Calculations on a N substitutional on O in thortveitite-type Lu2Si2O7 (multiplicity 2, Wyckoff letter c, fractional position 0, 0, 0.5) with r2SCAN with HSE06 band edges yield a number of unpaired spins in charge state +1 of 2, a number of unpaired spins in charge state 0 of 1 and a number of unpaired spins in charge state -1 of 0.00. Calculations on PdCa3As4 [No. 71] with HSE06 (remark: without LO-TO splitting) yield a highest phonon wavenumber at q = 0 (without LO–TO splitting) of 265 cm^-1. Calculations on KAuI6 [P-1] with r2SCAN+rVV10 yield a calculated min. direct gap of 1.10 eV and a calculated energy gap including spin-orbit interaction of 0.73 eV. Calculations on Sn3In8Ag2 [No. 12] with r²SCAN yield a heat of formation of 0.06 eV atom⁻¹.